cubic Rh<sub>2</sub>CrIn (#225) by r²SCAN -> E_above_hull 17 meV atom⁻¹, cohesive energy 4.51 eV per atom, electronic DOS g(E<sub>F</sub>) 1.08 per eV per atom, band-structure Sommerfeld coefficient γ<sub>band</sub> 10.20 mJ/(mol K²), crystallographic density D<sub>x</sub> 10.18 g/cm3
Ti5Nb3 (Pmm2) by r²SCAN -> E_above_hull 54 meV atom⁻¹, cohesive energy 5.29 eV per atom, electronic DOS g(E<sub>F</sub>) 1.14 per eV per atom, band-structure Sommerfeld coefficient γ<sub>band</sub> 21.44 mJ/(mol K²), crystallographic density D<sub>x</sub> 6.08 g/cm3
orthorhombic Hf<sub>3</sub>Zr<sub>4</sub>Ti (#25) by r²SCAN -> E_above_hull 92 meV atom⁻¹, cohesive energy 5.75 eV per atom, electronic DOS g(E<sub>F</sub>) 1.08 per eV per atom, band-structure Sommerfeld coefficient γ<sub>band</sub> 20.32 mJ/(mol K²), crystallographic density D<sub>x</sub> 8.84 g/cm3, formation energy with SOC 0.065 eV per atom
tetragonal YZr<sub>8</sub> (#139) by r²SCAN -> E_above_hull 113 meV atom⁻¹, cohesive energy 5.40 eV per atom, electronic DOS g(E<sub>F</sub>) 1.58 per eV per atom, band-structure Sommerfeld coefficient γ<sub>band</sub> 33.57 mJ/(mol K²), crystallographic density D<sub>x</sub> 6.26 g/cm3
orthorhombic K<sub>2</sub>ZnSi<sub>2</sub>O<sub>6</sub> (#20) by r²SCAN -> heat capacity at constant volume (50 K) 45 J/(mol K), heat capacity at constant volume (100 K) 98 J/(mol K), heat capacity at constant volume (200 K) 160 J/(mol K), heat capacity at constant volume (298 K) 196 J/(mol K), heat capacity at constant volume (600 K) 245 J/(mol K), heat capacity at constant volume (1000 K) 263 J/(mol K)
orthorhombic titanium monoselenide (TiSe) (#62) by PBEsol+DMFT -> coefficient of the T-linear term in the electronic heat capacity 3.206 mJ/(mol K²)
cubic WMnMoAl (#216) by PBEsol+DMFT -> coefficient of the T-linear term in the electronic heat capacity 35.020 mJ/(mol K²)
hexagonal YCuGe (#194) by r²SCAN -> E_above_hull 0.0 meV atom⁻¹, cohesive energy 4.73 eV per atom, electronic DOS g(E<sub>F</sub>) 0.31 per eV per atom, band-structure Sommerfeld coefficient γ<sub>band</sub> 2.22 mJ/(mol K²), crystallographic density D<sub>x</sub> 6.52 g/cm3
Ti4AuSnC2 (P-6m2) by r²SCAN -> E_above_hull 26 meV atom⁻¹, cohesive energy 5.85 eV per atom, electronic DOS g(E<sub>F</sub>) 0.66 per eV per atom, band-structure Sommerfeld coefficient γ<sub>band</sub> 12.40 mJ/(mol K²), crystallographic density D<sub>x</sub> 7.68 g/cm3, formation energy with SOC -0.773 eV per atom
tetragonal CaPd<sub>2</sub>GaGe (#129) by r²SCAN -> E_above_hull 26 meV atom⁻¹, cohesive energy 4.15 eV per atom, electronic DOS g(E<sub>F</sub>) 0.52 per eV per atom, band-structure Sommerfeld coefficient γ<sub>band</sub> 6.10 mJ/(mol K²), crystallographic density D<sub>x</sub> 7.01 g/cm3
hexagonal YSc<sub>6</sub>Hf<sub>2</sub> (#187) by r²SCAN -> E_above_hull 66 meV atom⁻¹, cohesive energy 4.49 eV per atom, electronic DOS g(E<sub>F</sub>) 0.73 per eV per atom, band-structure Sommerfeld coefficient γ<sub>band</sub> 15.57 mJ/(mol K²), crystallographic density D<sub>x</sub> 5.24 g/cm3, formation energy with SOC 0.062 eV per atom
YCo2B2 (I4/mmm), on the lattice of YCo2P2 by PBEsol+DMFT -> coefficient of the T-linear term in the electronic heat capacity 10.500 mJ/(mol K²)
NiSi2 (Fm-3m) by r2SCAN, harmonic, at constant volume -> harmonic heat capacity C<sub>V</sub> at 298 K (r2SCAN) 63.6 J/(mol K)
orthorhombic Y<sub>2</sub>CoB<sub>6</sub> (#55) by r²SCAN -> E_above_hull 34 meV atom⁻¹, cohesive energy 6.17 eV per atom, electronic DOS g(E<sub>F</sub>) 0.20 per eV per atom, band-structure Sommerfeld coefficient γ<sub>band</sub> 4.23 mJ/(mol K²), crystallographic density D<sub>x</sub> 5.32 g/cm3
cubic U<sub>6</sub>Fe<sub>16</sub>Si<sub>7</sub> (#225) by r²SCAN -> E_above_hull 61 meV atom⁻¹, cohesive energy 5.04 eV per atom, electronic DOS g(E<sub>F</sub>) 0.90 per eV per atom, band-structure Sommerfeld coefficient γ<sub>band</sub> 61.5 mJ/(mol K²), crystallographic density D<sub>x</sub> 9.93 g/cm3, formation energy with SOC -0.238 eV per atom
BiMg2IrO8 (Cmmm) by r²SCAN -> lattice vibrational entropy at 50 K 14 J/(mol K), lattice vibrational entropy at 100 K 50 J/(mol K), lattice vibrational entropy at 200 K 137 J/(mol K), lattice vibrational entropy at 298 K 216 J/(mol K), lattice vibrational entropy at 600 K 392 J/(mol K), lattice vibrational entropy at 1000 K 538 J/(mol K)